Within r²SCAN with HSE06 band edges, the oxygen vacancy in C3 O9 Y2 [I213] (at (0.48, 0, 0.25) on the 12b Wyckoff position) is found to have a charge-state transition level (2+/1+) referenced to the VBM of 2.88 eV, a charge-state transition level (2+/1+) under the CBM of 4.85 eV, a charge-state transition level (1+/0) referenced to the VBM of 3.28 eV, a charge-state transition level (1+/0) under the CBM of 4.45 eV, a charge-state transition level (0/1-) referenced to the VBM of 6.40 eV and a charge-state transition level (0/1-) under the CBM of 1.33 eV.

Sb5 Te1 [C2/m] was studied in r²SCAN+D4, where its magnetic moment per atom equals 0.00 μB per atom.

Within r2SCAN, Au2 Nb3 [I4/mmm] is found to have an interband ε_2 at 0.5 eV of 43, an interband ε_2 at 0.75 eV of 44, an interband ε_2 at 1 eV of 36, an interband ε_2 at 1.25 eV of 32, an interband ε_2 at 1.5 eV of 31 and an interband ε_2 at 2 eV of 26.

Within r²SCAN+rVV10, Cs1 I3 In2 [C2/c] is found to have an In quadrupolar coupling constant C_Q (absolute value) of 28.9 MHz and a highest NQR transition frequency for In of 4.81 MHz.